Simulation summary

crystal  space group  system  theory  remark  result
NbS₃-I  P1̄  -  r2SCAN+rVV10  -  average Bader charge of Nb 1.75 e; average Bader charge of S -0.58 e
Ge₂Se₅Sr₂  P2₁/c  vacant selenium site, 4e site (0.1, 0.09, 0.94)  r2SCAN+rVV10 with HSE06 band edges  further charges may be stable  ZPL position for hole capture by a center of charge -2 1.64 eV; E_rel (h⁺ capture at q = -2) 0.40 eV; mean energy of the phonons coupled to hole capture by a centre of charge -2 16 meV; Huang–Rhys factor (lower bound) for hole capture in the -2 charge state 24.2; classical nonradiative hole-trapping barrier (defect charge -2 before capture) 0.97 eV; E_em (radiative h⁺ capture, initial charge -2) 1.24 eV
Ba4PuNb3O12  Im-3m  -  DFT-r2SCAN  -  magnetisation μ_0M 0.27 T; spin polarisation P(E_F) 64 %
Co₃NiS₄Se₄  C2/m  -  RPA@r2SCAN  -  formation energy -0.32 eV atom⁻¹
Ca₂S₅Sb₂  P2₁/c  -  r2SCAN+rVV10  -  ratio of bulk modulus to shear modulus 1.78; longitudinal elastic wave velocity (v_l) 4.34 km/s; transverse speed of sound 2.46 km/s; Debye-averaged speed of sound 2.74 km/s; Debye temperature T_D 278 K; minimum lattice thermal conductivity 0.60 W/m·K
RhSn4  P3121  -  DFT-r2SCAN  -  theoretical band-gap energy (incl. SOC) 0.00 eV
Lu₂O₃  Ia3̄  chlorine substituting for oxygen, optimal growth conditions for forming the defect  r2SCAN with HSE06 band edges  -  E_f(q = +1, E_F = E_VBM) -2.37 eV; E_f(q = -1, E_F = E_VBM) 7.64 eV
As₄La₂O₉  P1̄  -  DFT-HSE06  -  theoretical band gap E_g 4.66 eV
BiCu3O2(SeO3)2Cl  Pmmn  -  r2SCAN+rVV10  -  formation energy -0.97 eV atom⁻¹
K₂Li₂S₄U  C2/m  -  DFT-HSE06  -  theoretical band gap E_g 2.67 eV
C₁₉H₁₅ClN₂O  P1̄  -  r2SCAN+rVV10 shifted to the HSE06 gap  -  long-wavelength refractive index 1.90; clamped-ion dielectric permittivity ε(∞) 3.63; RI at 589 nm 2.04; long-wavelength birefringence 0.591; Δn at 589 nm 0.846; photon energy at which the direct absorption coefficient reaches 1 μm⁻¹ 3.02 eV
CuGa₄  Cmmm  -  DFT-r2SCAN  -  ε″ (interband, 3 eV) 9.7; ε″ (interband, 5 eV) 4.0
CoMg₂Zn₃  R3̄m  [112̄0], [11̄00] shear strain component = +2.4%  r2SCAN+rVV10  -  electronic density of states near the Fermi level (within about 0.2 eV) 0.477 states/eV per atom; total energy per atom referenced to zero strain 1.592 meV/atom; shear stress component 1.422 GPa
As₂CrK₃O₈  P3̄m1  -  r2SCAN+U  -  EFG tensor eigenvalue V_zz for Cr -0.177 ×10²¹ V/m²; asymmetry parameter of the electric field gradient at Cr 0.24; magnitude of the Cr quadrupole coupling constant 0.641 MHz; max. NQR freq. (Cr) 0.324 MHz; EFG tensor eigenvalue V_zz for As -9.22 ×10²¹ V/m²; asymmetry parameter of the electric field gradient at As 0.00
GeIrRuZn  F4̄3m  -  DFT-r2SCAN  -  average Bader charge of Ru -0.28 e; average Bader charge of Ir -0.87 e; average Bader charge of Zn 0.59 e; average Bader charge of Ge 0.56 e
Cl₄I₂Rb₂Tc  I4/mmm  -  r2SCAN+rVV10  -  formation energy -1.46 eV atom⁻¹
B₁₆Hg₂V₉  P6̄m2  -  DFT-r2SCAN  -  elongation of the crystal's equilibrium form 1; flatness of the minimum-surface-energy crystal shape 6.33; percentage of total facet area from the dominant form in the equilibrium morphology 75 %; weighted surface energy γ̄ (Wulff shape) 0.98 J/m2; nanoparticle formation energy (size 5 nm) -0.558 eV atom⁻¹; sphericity of the equilibrium crystal shape 0.56
Br₆InScSn  P312  -  r2SCAN+SOC  -  bandgap (r2SCAN, SOC included) 2.24 eV
C₁₅H₁₁Cl₂NO₂  P1̄  -  r2SCAN+rVV10  -  occupation n_2p per C atom 2.7; occupied C 2p band centre relative to the VBM -5.10 eV; occupation n_1s per H atom 0.7; occupied H 1s band centre relative to the VBM -6.03 eV; occupation n_2p per O atom 4.6; occupied O 2p band centre relative to the VBM -3.46 eV
a-Ge₀.₃₈As₀.₃₂S₀.₃  -  -  r2SCAN with HSE06's shift  a learned potential made the glass; this method failed a lab check: Tauc gap, between like materials  theoretical band gap energy by the Tauc method 0.640 eV
Ti2VRuO6  R3  neutral Ti-on-Ru antisite, 40-atom cell, from the pure elements  N12  doubtful: it includes the strain energy of another functional's geometry  formation energy -5.12 eV
BHf₂Se  P6₃/mmc  cell parameters taken from Hf₂CSe  HSE12s+SOC  -  theoretical band gap E_g 0.00 eV
PtTe on GaP(001)  -  -  DFT-r2SCAN  -  interface energy 0.82 J/m2
InMgRhZr  F4̄3m  -  r2SCAN+SOC  -  valence-band spin-splitting energy 0.00 meV; linear-in-k valence-band spin-splitting parameter 0.08 eV Å; conduction-band spin splitting 0.00 meV; SOC-induced spin-splitting parameter α (conduction band) 0.06 eV Å